Computed values

compound, symmetry, system, functional, remark, result
Ni3Fe4Si, "Immm, orthorhombic", -, r2SCAN, "metallic, and in good metals electrons carry most of the heat", B/G ratio 2.67; longitudinal elastic wave velocity (vl) 5.99 km s⁻¹; shear wave velocity 2.99 km s⁻¹; average elastic wave velocity vm 3.35 km s⁻¹; T_Debye 444 K; lower limit of lattice thermal conductivity 1.3 W/m·K
Ba5SnTe6, C2/m, self-trapped hole, r2SCAN+rVV10, -, energy gain upon self-trapping 0.27 eV; level energy relative to the VBM (E − E_VBM) 0.62 eV; lattice distortion energy 0.35 eV
AgTi2H2, "I4/mmm, tetragonal", -, HSE06, -, lowest optical-branch frequency at the BZ center (negative for an imaginary mode) 125.3 1/cm
Au2SnS3, Cmc21, -, r2SCAN, -, powder SHG coefficient 17.0 pm/V; maximum second-order NLO coefficient d for co-polarized fundamental and SH waves 25.4 pm/V; Miller's rule coefficient Δ 0.096 pm/V
CuSnTeO6, C2/c, -, r2SCAN, -, single-crystal elastic constant C44 27.1 GPa; single-crystal elastic constant C55 31.3 GPa; single-crystal elastic constant C66 72.5 GPa; single-crystal elastic constant C15 -21.3 GPa; single-crystal elastic constant C25 2.4 GPa; single-crystal elastic constant C35 0.4 GPa
C8H5NO, P21/c, -, r2SCAN+rVV10, -, DOS effective mass md* of the conduction band 8.2 m0; conduction band effective density of states Nc at 300 K 5.9e+20 cm⁻³; CB1–CB2 separation 0.00 eV; effective hole mass 8.3 m0; hole density-of-states effective mass 7.4 m0; 300 K effective density of valence-band states NV 5e+20 cm⁻³
BeTe (beryllium telluride), "F-43m, cubic", -, r2SCAN, -, G 43 GPa; Young's modulus (Y) 103 GPa
NbSb2(10-1) [C2/m] on a Zr3N4(100) [Pnma] substrate, -, -, r2SCAN+rVV10, -, smallest cross-interface atomic separation 1.90 Å; interface dipole (ID) 1.17 eV
MoTa2Si2C5, "P3m1, trigonal", "P3m1 configuration, 36% heteroatomic pairs", HSE06, doubtful: it includes the strain energy of another functional's geometry, ΔEf 0.12 eV atom⁻¹
WRuCo2, I-4m2, -, PET-OMat-S (machine-learned potential), -, ΔEf 0.03 eV atom⁻¹
TlCoUS3, Cmcm, at 300 K, r2SCAN, -, κph 0.98 W/m·K; lattice thermal conductivity without isotope scattering 0.99 W/m·K; lattice thermal conductivity κL for 100 nm grains 0.90 W/m·K; lattice thermal diffusivity (D_lat) 0.61 mm²/s; constant-volume volumetric heat capacity ρc_v 1.62 MJ/(m³ K); heat-capacity-weighted anharmonic linewidth (% of frequency) 6.8
AlRhTiMg, "F-43m, cubic", calculated at 600 K, r2SCAN, -, upper cut-off frequency enclosing 50% of the integrated spectral thermal conductivity κ(ω) for 100 nm grains 96 1/cm; upper cut-off frequency enclosing 90% of the integrated spectral thermal conductivity κ(ω) for 100 nm grains 232 1/cm
In11Rb8, "R-3c, rhombohedral", -, r2SCAN, -, number of electrons in occupied 4p states per Rb atom 6.0; centre of gravity of the occupied Rb 4p states with respect to the Fermi energy -13.24 eV; number of electrons in occupied 5s states per In atom 1.3; centre of gravity of the occupied In 5s states with respect to the Fermi energy -5.07 eV; number of electrons in occupied 5p states per In atom 2.1; centre of gravity of the occupied In 5p states with respect to the Fermi energy -2.43 eV
L12 Rh3Ta, -, -, PBEsol, -, lowest optical-branch frequency at the BZ center (negative for an imaginary mode) 130.7 1/cm
Cs3AgMg2Cl8, P-3m1, -, r2SCAN+rVV10, -, Vzz(Ag) -2.50 ×10²¹ V/m²; Ag quadrupolar asymmetry parameter ηQ 0.00; Vzz(Mg) -1.23 ×10²¹ V/m²; Mg quadrupolar asymmetry parameter ηQ 0.00; Mg NQCC (absolute value) 5.93 MHz; highest nuclear quadrupole resonance frequency of magnesium 1.78 MHz
Pd4ScLa2Sb3, "P-4m2, tetragonal", -, r2SCAN, -, ΔEf -1.03 eV atom⁻¹